Compound; Space group; Method; Result
magnesium beryllium nitride (MgBe2N2); P-3m1; WC; conventional cell volume (5 atoms) 37.97 Å³
BKO8S2; C2; HSE06; "unit cell volume 347.8 Å³; number of formula units Z 2"
vacancy-ordered double perovskite cesium hexachlorotellurate(IV); -; r²SCAN; "unit cell volume (Z = 4) 1173 Å³; volume per atom 32.57 Å³"
barium strontium molybdenum oxide (BaSrMo2O6); Fm-3m; PBEsol; "unit cell volume 508.1 Å³; number of formula units Z 4"